Simulation summary

[r2SCAN, harmonic] Ti2CN (space group #166): ratio of the lowest phonon gap's upper edge to its lower (1 if there is no gap) by r2SCAN = 1.1, zero-point energy by r2SCAN = 78.6 meV per atom, vibrational entropy at 298 K by r2SCAN = 54.8 J/(mol K)
[r²SCAN] BaCaSn3 (space group #131): energy above hull = 70 meV/atom, cohesive energy = 3.43 eV/atom, states at Fermi level = 0.33 per eV per atom, unenhanced Sommerfeld coefficient = 3.90 mJ/(mol K²), density = 5.36 g/cm³, formation energy with spin-orbit coupling = -0.650 eV/atom
[r²SCAN] Y3Mg4S8 (space group #12): energy above hull = 73 meV/atom, cohesive energy = 4.79 eV/atom, states at Fermi level = 0.15 per eV per atom, unenhanced Sommerfeld coefficient = 5.2 mJ/(mol K²), density = 3.30 g/cm³
[r²SCAN] ZrTi2NiPd3As4 (space group #6): energy above hull = 31 meV/atom, cohesive energy = 4.74 eV/atom, states at Fermi level = 0.14 per eV per atom, unenhanced Sommerfeld coefficient = 3.7 mJ/(mol K²), density = 7.82 g/cm³
[r²SCAN] Ba3Ag2Zn2 (space group #71): energy above hull = 23 meV/atom, cohesive energy = 2.34 eV/atom, states at Fermi level = 0.82 per eV per atom, unenhanced Sommerfeld coefficient = 13.51 mJ/(mol K²), density = 5.43 g/cm³
[r²SCAN] CaIrZnIn (space group #36): energy above hull = 64 meV/atom, cohesive energy = 3.72 eV/atom, states at Fermi level = 0.55 per eV per atom, unenhanced Sommerfeld coefficient = 5.16 mJ/(mol K²), density = 8.31 g/cm³, formation energy with spin-orbit coupling = -0.436 eV/atom
[PBEsol+DMFT] Pd2NiSb6 (space group P-31m), (10-10) surface, 5.7 Å film: electronic heat capacity coefficient γ = 8.712 mJ/(mol K²)
[r²SCAN] AlB2 (space group #191): isochoric heat capacity (50 K) = 1.8 J/(mol K), isochoric heat capacity (100 K) = 12.0 J/(mol K), isochoric heat capacity (200 K) = 33.3 J/(mol K), isochoric heat capacity (298 K) = 47.1 J/(mol K), isochoric heat capacity (600 K) = 64.8 J/(mol K), isochoric heat capacity (1000 K) = 70.8 J/(mol K) [experiment: heat capacity 43.64 J/(mol K) (AlB2 type)]
[r²SCAN] Au-substituted Pd2Sn (2 of 16 Pd sites): volume change on forming from the elements = -11.69 %, heat of formation = -0.5053 eV/atom, energy above competing phases = 0.0243 eV/atom
[r²SCAN] Sr2Cu4AgAs3 (space group #115): energy above hull = 56 meV/atom, cohesive energy = 3.60 eV/atom, states at Fermi level = 0.25 per eV per atom, unenhanced Sommerfeld coefficient = 6.0 mJ/(mol K²), density = 6.75 g/cm³
[r²SCAN] Cr5Rh6Cu (space group Immm): cohesive energy = 4.62 eV/atom, states at Fermi level = 0.85 per eV per atom, unenhanced Sommerfeld coefficient = 24.1 mJ/(mol K²), density = 9.70 g/cm³
[PET-OMAD-S (machine-learned potential)] inverse perovskite Sc3AlC: mean linear thermal expansion coefficient at 300 K = 7.796 10⁻⁶/K, mean Grüneisen parameter at 300 K = 1.136, heat capacity at constant pressure at 300 K = 108.25 J/(mol K), entropy at 298.15 K = 118.60 J/(mol K)
[r²SCAN] Zr6CON2 (space group #146): energy above hull = 70 meV/atom, cohesive energy = 6.99 eV/atom, states at Fermi level = 0.41 per eV per atom, unenhanced Sommerfeld coefficient = 9.7 mJ/(mol K²), density = 6.83 g/cm³
[r²SCAN] Ca2MgS3 (space group #164): entropy at 298.15 K = 162.18 J/(mol K)
[r²SCAN] Mo59Ni12Ta29 glass (remark: a learned potential made the glass; some cells are partly ordered): states at Fermi level = 0.84 per eV per atom, bare Sommerfeld coefficient = 2.4 ×10⁻⁴ k_B/K per atom
[r²SCAN] La2W2C3 (space group #12): energy above hull = 24 meV/atom, cohesive energy = 6.90 eV/atom, states at Fermi level = 0.33 per eV per atom, unenhanced Sommerfeld coefficient = 5.39 mJ/(mol K²), density = 9.80 g/cm³, formation energy with spin-orbit coupling = -0.230 eV/atom
[PBEsol+DMFT] AuCoTe2 (space group #194): electronic heat capacity coefficient γ = 5.188 mJ/(mol K²)
[r2SCAN+rVV10] BaTeSe (space group #9): vibrational entropy (50 K) = 32.1 J/(mol K), vibrational entropy (100 K) = 70.2 J/(mol K), vibrational entropy (200 K) = 117.6 J/(mol K), vibrational entropy (298 K) = 146.7 J/(mol K), vibrational entropy (600 K) = 198.3 J/(mol K), vibrational entropy (1000 K) = 236.4 J/(mol K)
[r²SCAN] Rb2BaPt2(CN)8 (space group P4/mmm): isochoric heat capacity (50 K) = 145 J/(mol K), isochoric heat capacity (100 K) = 231 J/(mol K), isochoric heat capacity (200 K) = 336 J/(mol K), isochoric heat capacity (298 K) = 391 J/(mol K), isochoric heat capacity (600 K) = 447 J/(mol K), isochoric heat capacity (1000 K) = 481 J/(mol K)
[PBEsol+DMFT] MgScTi (space group #156): electronic heat capacity coefficient γ = 7.701 mJ/(mol K²)
[r²SCAN] AlGa2N3 (space group #44): lowest optical phonon at the zone centre (negative if imaginary) = 181.4 cm⁻¹, mean linear thermal expansion coefficient at 300 K = 3.336 10⁻⁶/K, mean Grüneisen parameter at 300 K = 0.811, heat capacity at constant pressure at 300 K = 99.90 J/(mol K), entropy at 298.15 K = 83.34 J/(mol K)
[PBEsol+DMFT] ZrTi2N3 (space group #139), -2.25% [110] uniaxial strain, lateral dimensions fixed: electronic heat capacity coefficient γ = 6.354 mJ/(mol K²)
[r²SCAN] Sc2SiSe (space group #63): energy above hull = 4 meV/atom, cohesive energy = 5.18 eV/atom, states at Fermi level = 0.45 per eV per atom, unenhanced Sommerfeld coefficient = 4.20 mJ/(mol K²), density = 4.26 g/cm³
[DFT-LDA] B1 BaTe: mean linear thermal expansion coefficient at 300 K = 13.51 10⁻⁶/K, mean Grüneisen parameter at 300 K = 1.421, heat capacity at constant pressure at 300 K = 50.02 J/(mol K), entropy at 298.15 K = 98.30 J/(mol K) [experiment: standard entropy 99.6 J/(mol K) (298 K)]